Task: estimate the r2SCAN+U+rVV10 result for MnH2Cl2 in C2/m.
Answer: volume 19.2 Å³ per atom

Task: estimate the r2SCAN+rVV10 result for RbBe2NpCl8 in R-3.
Answer: volume 24.9 Å³ per atom

Q: What does r²SCAN give for monoclinic BaAu2As2 in P21/m, monoclinic?
A: The volume is 23.2 Å³ per atom.

Q: What does GGA-PBEsol give for Cu3Y2AlO6 in C2/m?
A: The volume is 13.2 Å³ per atom.